DFT results

SevenNet-l3i5 (machine-learned potential) run on ruthenium finished: cell volume V = 27.89 Å³, number of atoms in the cell = 2
EAM (force field) run on TiTa2Mo in Immm finished: unit-cell volume (8 atoms) = 137.3 Å³